Computed values

- rock-salt cadmium monosulfide (Fm-3m): HSE06, of the electrons alone, at long wavelengths birefringence 0.000, refractive index 2.719 [expt.: CdS (P63mc): size of the birefringence = 0.03 (single crystal), refractive index = 2.32]
- Sr3Ga3TaSi2O14 (P321): r2SCANh, of the electrons alone, at long wavelengths birefringence 0.053, refractive index 1.767
- Ruddlesden-Popper Ba<sub>2</sub>ZrO<sub>4</sub>: r2SCAN0, of the electrons alone, at long wavelengths birefringence 0.026, refractive index 1.942
- Na2NbO2(AsO4) (C2/c): r2SCANh, of the electrons alone, at long wavelengths birefringence 0.152, refractive index 1.754